Simulation summary

La3Y2Sb3 (space group P63/mcm); r²SCAN+rVV10; Y spin moment magnitude (with SOC) 0.32 μB
Li2TlNp3Se6 (space group C2/m); r²SCAN+rVV10; Np spin moment magnitude (with SOC) 3.56 μB
IrVO5 (space group C2/c); r²SCAN; Ir spin moment magnitude (with SOC) 0.00 μB
Cs2TcI6 (space group Fm-3m); r²SCAN+rVV10; Tc spin moment magnitude (with SOC) 2.35 μB